First-principles data

Task: estimate the r2SCAN result for tetragonal V2Si (I422).
Answer: conventional cell volume (Z = 10) 397.8 Å³

Task: estimate the r2SCANh result for InPa3N6 (Ia-3).
Answer: conventional cell volume (Z = 8) 1236 Å³

Task: estimate the r2SCAN result for rhombohedral CaZr20Nb6N27 (R-3m).
Answer: conventional cell volume (hexagonal axes, 162 atoms) 1912 Å³

Q: What does AM05 give for tetragonal LaCu2BiO2Se2 (P4mm)?
A: The conventional cell volume is 137.6 Å³ and the number of atoms in the cell is 8.

Q: What does r2SCAN+rVV10 give for HgTa2O6 (Pbcn)?
A: The conventional cell volume is 456.1 Å³ and the number of atoms in the cell is 36.

Q: What does PET-OMat-S (machine-learned potential) give for KHgSb (P-6m2)?
A: The conventional cell volume (Z = 1) is 110.7 Å³.

Q: What does PET-OMat-S (machine-learned potential) give for hexagonal LiNa2CuSe2 (P-6m2)?
A: The conventional cell volume is 122.9 Å³ and the number of atoms in the cell is 6.

Task: estimate the PBE result for hexagonal LiLa2ZnIn2 (P-6m2).
Answer: conventional cell volume (6 atoms) 158.5 Å³ and volume per atom 26.41 Å³